Simulation summary

With r²SCAN+rVV10, we obtain for Tl<sub>3</sub>BiTe (thallium bismuth telluride) in P2<sub>1</sub>/m a reflectance (450 nm) of 56 %, a reflectance (550 nm) of 54 %, a reflectance (633 nm) of 52 % and a reflectance (650 nm) of 52 %.
Calculations on Sc<sub>3</sub>AuAl<sub>3</sub>Si<sub>2</sub> (scandium gold aluminum silicide) in P-62m with r²SCAN yield a reflectance (450 nm) of 54 %, a reflectance (550 nm) of 56 %, a reflectance (633 nm) of 48 % and a reflectance (650 nm) of 48 %.
Calculations on CaAl<sub>2</sub>Ge<sub>2</sub> (calcium aluminum germanide) in P6<sub>3</sub>/mmc with r²SCAN yield a reflectance (450 nm) of 51 %, a reflectance (550 nm) of 45 %, a reflectance (633 nm) of 43 % and a reflectance (650 nm) of 42 %.
With r²SCAN, we obtain for Mo2Ni5Ir2 in P-1 a reflectance (450 nm) of 67 %, a reflectance (550 nm) of 65 %, a reflectance (633 nm) of 65 % and a reflectance (650 nm) of 65 %.
Calculations on MgRh<sub>4</sub>Zn<sub>2</sub>Sn intermetallic in P4/mmm with r²SCAN yield a reflectance (450 nm) of 52 %, a reflectance (550 nm) of 53 %, a reflectance (633 nm) of 51 % and a reflectance (650 nm) of 52 %.
With r²SCAN+rVV10, we obtain for La5Te5S in C2/m a reflectance (450 nm) of 24 %, a reflectance (550 nm) of 22 %, a reflectance (633 nm) of 19 % and a reflectance (650 nm) of 17 %.
With r²SCAN, we obtain for Mg<sub>4</sub>Cu<sub>2</sub>Ga<sub>5</sub> intermetallic in P2/m a reflectance (450 nm) of 77 %, a reflectance (550 nm) of 81 %, a reflectance (633 nm) of 79 % and a reflectance (650 nm) of 79 %.
With r²SCAN, we obtain for Nb2VB6 in P6/mmm a reflectance (450 nm) of 52 %, a reflectance (550 nm) of 64 %, a reflectance (633 nm) of 70 % and a reflectance (650 nm) of 71 %.